Task: estimate the r²SCAN+rVV10 with HSE06 band edges result for the Ba2ZnN2(101)/ThO2(111) heterojunction.
Answer: valence band step from ThO2 to Ba2ZnN2 4.56 eV and conduction band step from ThO2 to Ba2ZnN2 -0.29 eV